Q: What does HSE06 hybrid DFT give for an Al–Mg defect pair (Al_Hf–Mg_Hf) in monoclinic HfO2 (remark: the host may rearrange around Al_Hf–Mg_Hf(0))?
A: The E_bind (isolated defects minus complex) for neutral pair from neutral constituents is 1.11 eV.

Q: What does r2SCAN meta-GGA give for cubic HfOs2Sc (Fm-3m)?
A: The formation energy is -0.6 eV atom⁻¹.